First-principles data

magnesium nickel vanadium oxide Mg11Ni24VO36 [Cmmm, no. 65] / r2SCAN+U / unit-cell volume 1326 Å³ / number of atoms in the cell 144
ordered Hf0.5Zr0.5Mo2 [F-43m, no. 216] / DFT (PBE) / volume of the conventional unit cell 437.7 Å³ / number of atoms in the cell 24 / volume per atom 18.24 Å³
monoclinic indium niobate / HSE06 hybrid DFT / unit cell volume 144.1 Å³ / number of atoms in the cell 12
SrScAgTe3 [Cmcm] / r2SCAN meta-GGA / conventional cell volume (24 atoms) 707.5 Å³
GeZr3C3Sn [Pmm2, no. 25] / rVV10 / cell volume (8 atoms) 155.4 Å³
CoRu5Ni6Cu3 intermetallic [P31m, no. 157] / DFT (PBEsol) / unit-cell volume (Z = 1) 175.9 Å³ / volume per atom 11.73 Å³
W2TcAsSe5 [Cm, no. 8] / optB86b-vdW / unit cell volume 365.2 Å³ / number of formula units Z 2 / volume per atom 20.29 Å³
lithium silver telluride LiAgTe [I4/mmm, no. 139] / r2SCAN+rVV10 / volume of the conventional unit cell (Z = 8) 775.9 Å³
KNaZn2BiSb [Cm, no. 8] / r2SCAN meta-GGA / unit-cell volume (12 atoms) 350.4 Å³ / volume per atom 29.20 Å³
NbPdCu4 intermetallic [F-43m, no. 216] / optB86b-vdW / unit cell volume 313.2 Å³ / number of formula units Z 4
TiSiC2 [P-4m2, no. 115] / DFT (PBEsol) / cell volume V (4 atoms) 46.53 Å³ / volume per atom 11.63 Å³
CsWAsO6 [P312, no. 149] / r2SCAN meta-GGA / unit cell volume 150.2 Å³ / number of formula units Z 1
Co2As2O5 [P-1, no. 2] / r2SCAN+U / unit cell volume 484.9 Å³ / number of atoms in the cell 36
SrI2 [P-62m] / mBEEF / cell volume (9 atoms) 361.3 Å³
tantalum aluminum carbide Ta5Al2C3 [R-3m, no. 166] / PET-OMat-S (machine-learned potential) / cell volume (hexagonal axes, 30 atoms) 416.5 Å³ / volume per atom 13.88 Å³
TaSiC2 [P3m1, no. 156] / DFT (PBEsol) / unit cell volume (Z = 1) 48.77 Å³